{"formula": "tetragonal In3SbSe2", "sg": "No. 139", "xc": "the bands' velocities (r2SCAN, with PBEsol's spin-orbit correction)", "Drude plasma frequency from r2SCAN, SOC-corrected where applicable [eV]": 5.33}
{"formula": "Hf3Al4C6", "sg": "R-3m", "xc": "the bands' velocities (r2SCAN, with PBEsol's spin-orbit correction)", "Drude plasma frequency from r2SCAN, SOC-corrected where applicable [eV]": 2.62}